Simulation summary

Within r2SCAN, hexagonal Gd2Zn6Ge3 [P-62m] (remark: metallic, and in good metals electrons carry most of the heat) is found to have a B/G ratio of 1.53, a longitudinal wave speed c_L of 4.60 km/s, a shear sound velocity of 2.72 km/s, an average speed of sound of 3.01 km/s, a Debye temperature of 342 K and a glass limit of κ_lat of 0.81 W/(m·K). monoclinic Zn4MnTe5 [Cm] was studied in r2SCAN+rVV10, where its B/G ratio equals 2.33, its longitudinal wave speed c_L equals 3.77 km/s, its shear sound velocity equals 1.97 km/s, its average speed of sound equals 2.21 km/s, its Debye temperature equals 215 K and its glass limit of κ_lat equals 0.46 W/(m·K). Within r2SCAN+U, γs-Li2FeSiO4 is found to have a B/G ratio of 2.07, a longitudinal wave speed c_L of 6.99 km/s, a shear sound velocity of 3.78 km/s, an average speed of sound of 4.22 km/s, a Debye temperature of 575 K and a glass limit of κ_lat of 1.7 W/(m·K). monoclinic Y2O2(SO4) [C2/c] was studied in r2SCAN, where its B/G ratio equals 2.51, its longitudinal wave speed c_L equals 6.48 km/s, its shear sound velocity equals 3.31 km/s, its average speed of sound equals 3.71 km/s, its Debye temperature equals 485 K and its glass limit of κ_lat equals 1.4 W/(m·K). In experiments on it, the Debye temperature is 360 K (powder, calorimetric, common value for Y, La and Eu compounds, +/-50 K, heat-pulse calorimetry). monoclinic Ba4PdAg2 [C2/m] was studied in r2SCAN (remark: metallic, and in good metals electrons carry most of the heat), where its B/G ratio equals 1.94, its longitudinal wave speed c_L equals 2.47 km/s, its shear sound velocity equals 1.36 km/s, its average speed of sound equals 1.52 km/s, its Debye temperature equals 132 K and its glass limit of κ_lat equals 0.25 W/(m·K). Within r2SCAN, SrRhPt2Ga4 [R-3m] (remark: metallic, and in good metals electrons carry most of the heat) is found to have a B/G ratio of 2.72, a longitudinal wave speed c_L of 3.72 km/s, a shear sound velocity of 1.85 km/s, an average speed of sound of 2.07 km/s, a Debye temperature of 234 K and a glass limit of κ_lat of 0.59 W/(m·K). LaTiGe3 [P63/mmc] was studied in r2SCAN (remark: metallic, and in good metals electrons carry most of the heat), where its B/G ratio equals 1.44, its longitudinal wave speed c_L equals 5.32 km/s, its shear sound velocity equals 3.19 km/s, its average speed of sound equals 3.53 km/s, its Debye temperature equals 385 K and its glass limit of κ_lat equals 0.87 W/(m·K). La6SiP2S3 [C2/m] was studied in r2SCAN+rVV10 (remark: metallic, and in good metals electrons carry most of the heat), where its B/G ratio equals 1.72, its longitudinal wave speed c_L equals 5.13 km/s, its shear sound velocity equals 2.94 km/s, its average speed of sound equals 3.26 km/s, its Debye temperature equals 324 K and its glass limit of κ_lat equals 0.68 W/(m·K). C9H14Br2N4 [P21/m] was studied in r2SCAN+rVV10, where its B/G ratio equals 2.17, its longitudinal wave speed c_L equals 3.38 km/s, its shear sound velocity equals 1.81 km/s, its average speed of sound equals 2.02 km/s, its Debye temperature equals 276 K and its glass limit of κ_lat equals 0.82 W/(m·K). Within r2SCAN, cubic RhPdSi [F-43m] (remark: metallic, and in good metals electrons carry most of the heat) is found to have a B/G ratio of 3.01, a longitudinal wave speed c_L of 5.74 km/s, a shear sound velocity of 2.75 km/s, an average speed of sound of 3.10 km/s, a Debye temperature of 376 K and a glass limit of κ_lat of 1.0 W/(m·K). orthorhombic La3Al2Si2 [Immm] was studied in r2SCAN (remark: metallic, and in good metals electrons carry most of the heat), where its B/G ratio equals 1.45, its longitudinal wave speed c_L equals 5.20 km/s, its shear sound velocity equals 3.12 km/s, its average speed of sound equals 3.45 km/s, its Debye temperature equals 347 K and its glass limit of κ_lat equals 0.73 W/(m·K). K3Ag3Ta2Se8 [C2/c] was studied in r2SCAN+rVV10, where its B/G ratio equals 2.57, its longitudinal wave speed c_L equals 2.46 km/s, its shear sound velocity equals 1.24 km/s, its average speed of sound equals 1.39 km/s, its Debye temperature equals 134 K and its glass limit of κ_lat equals 0.29 W/(m·K). Zr4CTe5 [C2/m] was studied in r2SCAN+rVV10 (remark: metallic, and in good metals electrons carry most of the heat), where its B/G ratio equals 1.54, its longitudinal wave speed c_L equals 3.99 km/s, its shear sound velocity equals 2.36 km/s, its average speed of sound equals 2.61 km/s, its Debye temperature equals 266 K and its glass limit of κ_lat equals 0.57 W/(m·K). monoclinic AuIrS4 [P2/m] was studied in r2SCAN, where its B/G ratio equals 1.39, its longitudinal wave speed c_L equals 4.23 km/s, its shear sound velocity equals 2.57 km/s, its average speed of sound equals 2.84 km/s, its Debye temperature equals 317 K and its glass limit of κ_lat equals 0.73 W/(m·K). orthorhombic Sr3Mg3Ga8 [Immm] was studied in r2SCAN (remark: metallic, and in good metals electrons carry most of the heat), where its B/G ratio equals 1.33, its longitudinal wave speed c_L equals 4.56 km/s, its shear sound velocity equals 2.79 km/s, its average speed of sound equals 3.08 km/s, its Debye temperature equals 327 K and its glass limit of κ_lat equals 0.72 W/(m·K). Within r2SCAN, rhombohedral Sc4Au3Sn [R-3m] (remark: metallic, and in good metals electrons carry most of the heat) is found to have a B/G ratio of 3.33, a longitudinal wave speed c_L of 3.69 km/s, a shear sound velocity of 1.71 km/s, an average speed of sound of 1.93 km/s, a Debye temperature of 210 K and a glass limit of κ_lat of 0.53 W/(m·K). Within r2SCAN+rVV10, WO(P2O7) [C2/m] is found to have a B/G ratio of 1.49, a longitudinal wave speed c_L of 5.14 km/s, a shear sound velocity of 3.06 km/s, an average speed of sound of 3.39 km/s, a Debye temperature of 439 K and a glass limit of κ_lat of 1.2 W/(m·K). Within r2SCAN, tetragonal Ca4SbAsO [I4mm] is found to have a B/G ratio of 1.38, a longitudinal wave speed c_L of 5.40 km/s, a shear sound velocity of 3.27 km/s, an average speed of sound of 3.62 km/s, a Debye temperature of 372 K and a glass limit of κ_lat of 0.79 W/(m·K). Within r2SCAN+rVV10, triclinic FeC6H2O4N2·2H2O [P-1] is found to have a B/G ratio of 2.05, a longitudinal wave speed c_L of 4.98 km/s, a shear sound velocity of 2.71 km/s, an average speed of sound of 3.02 km/s, a Debye temperature of 431 K and a glass limit of κ_lat of 1.3 W/(m·K). Within r2SCAN+rVV10, Pd2GeO6 [C2/m] is found to have a B/G ratio of 1.61, a longitudinal wave speed c_L of 5.01 km/s, a shear sound velocity of 2.92 km/s, an average speed of sound of 3.24 km/s, a Debye temperature of 431 K and a glass limit of κ_lat of 1.2 W/(m·K). HfCrGa5 [P4/mmm] was studied in r2SCAN (remark: metallic, and in good metals electrons carry most of the heat), where its B/G ratio equals 1.88, its longitudinal wave speed c_L equals 4.48 km/s, its shear sound velocity equals 2.50 km/s, its average speed of sound equals 2.78 km/s, its Debye temperature equals 324 K and its glass limit of κ_lat equals 0.81 W/(m·K). monoclinic C2H12ClNNa2O8P2 [P21/m] was studied in r2SCAN+rVV10, where its B/G ratio equals 2.15, its longitudinal wave speed c_L equals 5.03 km/s, its shear sound velocity equals 2.70 km/s, its average speed of sound equals 3.01 km/s, its Debye temperature equals 418 K and its glass limit of κ_lat equals 1.3 W/(m·K). La2Pd2Se [R-3m] was studied in r2SCAN+rVV10 (remark: metallic, and in good metals electrons carry most of the heat), where its B/G ratio equals 3.16, its longitudinal wave speed c_L equals 3.83 km/s, its shear sound velocity equals 1.81 km/s, its average speed of sound equals 2.03 km/s, its Debye temperature equals 205 K and its glass limit of κ_lat equals 0.48 W/(m·K). Within r2SCAN, hexagonal Pd6ZnSb2 [P-62m] (remark: metallic, and in good metals electrons carry most of the heat) is found to have a B/G ratio of 4.71, a longitudinal wave speed c_L of 4.07 km/s, a shear sound velocity of 1.66 km/s, an average speed of sound of 1.87 km/s, a Debye temperature of 219 K and a glass limit of κ_lat of 0.64 W/(m·K). Ta2V3Pt [P63/mmc] was studied in r2SCAN (remark: metallic, and in good metals electrons carry most of the heat), where its B/G ratio equals 2.27, its longitudinal wave speed c_L equals 5.35 km/s, its shear sound velocity equals 2.82 km/s, its average speed of sound equals 3.15 km/s, its Debye temperature equals 379 K and its glass limit of κ_lat equals 1.0 W/(m·K). Within r2SCAN, tetragonal LaPt3Ge [P4mm] (remark: metallic, and in good metals electrons carry most of the heat) is found to have a B/G ratio of 2.59, a longitudinal wave speed c_L of 3.96 km/s, a shear sound velocity of 2.00 km/s, an average speed of sound of 2.24 km/s, a Debye temperature of 248 K and a glass limit of κ_lat of 0.61 W/(m·K). Within r2SCAN+rVV10, Cs2Te5 [Cmcm] is found to have a B/G ratio of 2.14, a longitudinal wave speed c_L of 2.33 km/s, a shear sound velocity of 1.25 km/s, an average speed of sound of 1.40 km/s, a Debye temperature of 120 K and a glass limit of κ_lat of 0.22 W/(m·K). Within r2SCAN, Sc2Pt2Al3Si [Cm] (remark: metallic, and in good metals electrons carry most of the heat) is found to have a B/G ratio of 1.82, a longitudinal wave speed c_L of 5.65 km/s, a shear sound velocity of 3.18 km/s, an average speed of sound of 3.54 km/s, a Debye temperature of 412 K and a glass limit of κ_lat of 1.0 W/(m·K). Within r2SCAN, spodumene (LiAlSi2O6) is found to have a B/G ratio of 1.72, a longitudinal wave speed c_L of 9.07 km/s, a shear sound velocity of 5.19 km/s, an average speed of sound of 5.77 km/s, a Debye temperature of 804 K and a glass limit of κ_lat of 2.4 W/(m·K). Experimentally, it has a longitudinal speed of sound of 8410 m/s, or 8.41 km/s (spodumene, isotropic Voigt-Reuss-Hill average from single-crystal elastic constants) and a transverse speed of sound of 4813 m/s, or 4.813 km/s (spodumene, isotropic Voigt-Reuss-Hill average from single-crystal elastic constants). Within r2SCAN, rhombohedral BaSc2Ni9 [R-3m] (remark: metallic, and in good metals electrons carry most of the heat) is found to have a B/G ratio of 2.64, a longitudinal wave speed c_L of 5.16 km/s, a shear sound velocity of 2.59 km/s, an average speed of sound of 2.90 km/s, a Debye temperature of 359 K and a glass limit of κ_lat of 0.99 W/(m·K). hexagonal Y3Mg3AgAu2 [P-62m] was studied in r2SCAN (remark: metallic, and in good metals electrons carry most of the heat), where its B/G ratio equals 2.78, its longitudinal wave speed c_L equals 3.96 km/s, its shear sound velocity equals 1.95 km/s, its average speed of sound equals 2.19 km/s, its Debye temperature equals 230 K and its glass limit of κ_lat equals 0.54 W/(m·K). Y2O2(CN2) [P-3m1] was studied in r2SCAN, where its B/G ratio equals 4.61, its longitudinal wave speed c_L equals 6.26 km/s, its shear sound velocity equals 2.57 km/s, its average speed of sound equals 2.91 km/s, its Debye temperature equals 360 K and its glass limit of κ_lat equals 1.1 W/(m·K).